Simulation summary

Li2PdI6 [P-31m]
functional: r2SCAN+rVV10
monolayer ionization energy: 6.39 eV
E_vac − E_CBM (monolayer): 5.48 eV
layer thickness z_max − z_min from atomic coordinates: 3.19 Å
strain ε of the layer when freed from the bulk: 0.3 %
repeat distance per layer in the bulk: 6.83 Å
closest interlayer contact distance: 4.24 Å

Mg2SnBr6 [P-31m]
functional: r2SCAN+rVV10
monolayer ionization energy: 6.53 eV
E_vac − E_CBM (monolayer): 3.11 eV
layer thickness z_max − z_min from atomic coordinates: 3.09 Å
strain ε of the layer when freed from the bulk: 0.0 %
repeat distance per layer in the bulk: 6.34 Å
closest interlayer contact distance: 3.77 Å